DFT results

With r²SCAN+rVV10, we obtain for ordered CsTe₀.₅S₀.₅ in No. 62 a theoretical minimum direct band gap of 2.22 eV and a theoretical band gap including spin-orbit coupling of 2.12 eV.

With HSE06 hybrid DFT, we obtain for V₂ZnS₄ in No. 46 a theoretical minimum direct band gap of 1.59 eV.

With HSE06 hybrid DFT, we obtain for DySm₅N₆ in No. 12 (remark: 4f levels left out) a theoretical minimum direct band gap of 0.92 eV.

Calculations on MgCa₃O₄ in No. 221 with HSE06 hybrid DFT yield a theoretical minimum direct band gap of 5.02 eV, a crystallographic density Dx of 3.37 g cm⁻³ and an E_compound − E_competing phases of 113 meV per atom.

Calculations on Cs2GeW3O12 in C2 with HSE06 hybrid DFT yield a theoretical minimum direct band gap of 4.21 eV, a theoretical band gap including spin-orbit coupling of 4.11 eV and a theoretical direct band gap with SOC of 4.19 eV.

Calculations on IrCuSrO₅ in No. 15 with HSE06 hybrid DFT yield a theoretical minimum direct band gap of 1.12 eV.

With HSE06 hybrid DFT, we obtain for TcLi₈O₆ in No. 148 a theoretical minimum direct band gap of 3.52 eV.

With HSE06 hybrid DFT, we obtain for scheelite-type NH4ReO4 in I41/a a theoretical minimum direct band gap of 5.73 eV, a theoretical band gap including spin-orbit coupling of 5.69 eV and a theoretical direct band gap with SOC of 5.69 eV.

Calculations on AcHF₁₀B₂ in No. 11 with r2SCAN meta-GGA yield a theoretical minimum direct band gap of 8.72 eV and a theoretical band gap including spin-orbit coupling of 8.69 eV.

With HSE06 hybrid DFT, we obtain for GdAgZnP2 in P3m1 a theoretical minimum direct band gap of 1.11 eV.

With HSE06 hybrid DFT, we obtain for Sm₂Te₂S in No. 63 (remark: 4f levels left out) a theoretical minimum direct band gap of 1.19 eV, a theoretical band gap including spin-orbit coupling of 0.44 eV and a theoretical direct band gap with SOC of 1.13 eV.

With HSE06 hybrid DFT, we obtain for Cu₂VO₇P in No. 8 a theoretical minimum direct band gap of 3.64 eV.